{"compound": "SnSiO₄", "space_group": "No. 5", "method": "PBE+U", "unit cell volume [Å³]": 423.2, "number of formula units Z": 4}
{"compound": "cesium zinc lead antimonide (Cs₂Zn₃PbSb₄)", "space_group": "No. 21", "method": "r2SCAN", "unit cell volume (20 atoms) [Å³]": 670.2}